Crystal & Space group & Theory & Unit cell volume (Z = 3) [Å³] \\
\hline
AlPtHf & P-62m & DFT (r2SCAN) & 156.0 \\